DFT results

With r²SCAN+rVV10, we obtain for orthorhombic Ba2AlNpTe5 (space group Cmc21) a n(Ba 5p) per atom summed over filled states of 6.0, an occupied Ba 5p band center relative to the valence band maximum of -13.30 eV, a n(Al 3p) per atom summed over filled states of 1.8, a n(Np 6d) per atom summed over filled states of 2.0, a n(Np 5f) per atom summed over filled states of 4.2 and an occupied Np 5f band center relative to the valence band maximum of -0.44 eV. Calculations on orthorhombic V6O11 (space group Cmcm) with r²SCAN+U yield a mean atoms-in-molecules (AIM) basin volume for V of 7.3 Å³ and a mean atoms-in-molecules (AIM) basin volume for O of 12.6 Å³. Calculations on a small electron polaron in tetragonal Rb3PdH5 (space group P4/mbm) with r²SCAN yield an energy gain upon self-trapping of 0.57 eV, an Ec − Et of 1.65 eV and a structural distortion energy ΔE_dist of 1.08 eV. Calculations on tetragonal AcAgS2 (space group P-421m) with HSE06 yield a computed direct band gap of 2.22 eV, a computed E_gap with SO coupling of 2.22 eV and a computed minimum direct band gap with spin-orbit coupling of 2.22 eV. Calculations on monoclinic SrMg9Pd3 (space group C2/m) with r²SCAN yield a plasma frequency of 4.60 eV, a Fermi-surface rms average of vF of 6.31 ×10⁵ m/s, a resistivity–mean free path product (ρλ) of 16.2 ×10⁻¹⁶ Ω m², a lowest Drude plasma frequency of 4.04 eV, a plasma frequency along the direction where it is highest of 5.14 eV and a resistivity–mean free path product along the best axis of 13.9 ×10⁻¹⁶ Ω m². With HSE06, we obtain for tetragonal K2TlGaO4 (space group I-4) a computed energy band gap of 2.80 eV. Calculations on tetragonal Ti4Nb3Al9 (space group P4/mmm) with r²SCAN yield an interband contribution to ε2 at 0.5 eV of 100, an interband contribution to ε2 at 0.75 eV of 64, an interband contribution to ε2 at 1 eV of 40, an interband contribution to ε2 at 1.25 eV of 27, an interband contribution to ε2 at 1.5 eV of 25 and an interband contribution to ε2 at 2 eV of 19. Calculations on the (001) surface of ZnGaAlO4 (space group Imma) (ending in half a plane of Zn over 2 O, from the bulk band edges) with HSE06 yield a surface EA of 2.22 eV. With r²SCAN, we obtain for cubic V23C6 (space group Fm-3m) a per-axis rms displacement of V atoms from equilibrium at 0 K of 0.039 angstrom and a per-axis rms displacement of C atoms from equilibrium at 0 K of 0.054 angstrom. Calculations on the (0001) surface plane of 1T-VS2 (S termination above V) with r²SCAN+rVV10 yield a sphere-integrated magnetic moment of the topmost vanadium atoms of 1.05 Bohr magnetons. With r²SCAN, we obtain for orthorhombic NiAl2ZrN4 (space group Pmn21) a computed energy band gap of 1.18 eV. Calculations on the (100) surface plane of GdFeO3-type TmVO3 with r²SCAN yield a surface energy γ of 1.59 J/m2. With r²SCAN, we obtain for trigonal TiFe2P2 (space group P-3m1) a log-log slope of magnetic moment versus volume of 2.74 and an inverse volume compressibility of 119 GPa. Calculations on orthorhombic InGaSe3 (space group Cmc21) with r²SCAN+rVV10 yield a mean Bader charge on indium atoms of 1.25 e, a mean Bader charge on gallium atoms of 1.07 e and a mean Bader charge on selenium atoms of -0.77 e. Calculations on tetragonal LaNiCN (space group P4/nmm) with r²SCAN yield a bare conduction-electron plasma energy Ep of 3.71 eV, an unscreened plasma energy (minimum over polarisation directions) of 1.81 eV, a lowest volume plasmon energy Ep of 13.70 eV, a solar absorptivity of the opaque material of 55 %, a visible light transmittance of a 10 nm film of 48 % and a bandwidth of hyperbolic dispersion of 0.00 eV. Calculations on Sr3PdGe3 (space group C2/m) with r²SCAN yield a DOS at the Fermi level of 0.38 per eV per atom. Calculations on Mn2Si2O7 (space group C2/m) with r²SCAN+U yield an E above hull of 56 meV per atom and a theoretical density of 3.78 g/cm³. With r²SCAN + spin-orbit coupling, we obtain for tetragonal MgCd4O5 (space group I-4) (remark: The undoped crystal's own electrons and holes change the coefficient by 10 μV/K or more up to 10¹⁸ per cm³ at 600 K and up to 10¹⁹ at 900 K, and the second set's often at heavier doping and lower temperature too. Those values, of which some even have their sign reversed, hang on the gap, and on giving electrons and holes the same relaxation time. r2SCAN usually makes a gap too narrow. HSE06 gives these bands a gap of 1.62 eV) an intrinsic electron or hole concentration at 600 K of 9.1e+16 per cm³ and an intrinsic electron or hole concentration at 900 K of 1.6e+18 per cm³. With r²SCAN+rVV10, we obtain for monoclinic Zn2CrS4 (space group P21/m) a computed direct band gap of 0.39 eV. With r²SCAN+rVV10, we obtain for triclinic C11H10CuN4O5 (space group P-1) a volume of 9.2 Å³ per atom. Calculations on rhombohedral CaNi3(CO3)4 (space group R32) (at 600 K) with r²SCAN+U yield a lattice thermal conductivity along the a axis of 1.7 W/m·K, a lattice thermal conductivity along [010] of 1.7 W/m·K and a lattice thermal conductivity κl in the c direction of 1.8 W/m·K. Calculations on Nb3TeCl7 (space group P-3m1) with r²SCAN+rVV10 yield an E above hull of 0.0 meV per atom, an atomization energy per atom of 4.46 eV per atom, a theoretical density of 4.18 g/cm³ and a ΔHf (incl. SOC) of -1.545 eV per atom. With r²SCAN, we obtain for PtPd2 (space group Cmcm) (on the lattice of PtNi2) a min. optical phonon freq. at Γ (imag. as negative) of 161.6 cm^-1. Calculations on monoclinic Ga2AlP2As (space group Cm) with PET-OMAD-S (machine-learned potential) (remark: without LO-TO splitting) yield a highest Γ-point phonon frequency of 424 cm^-1.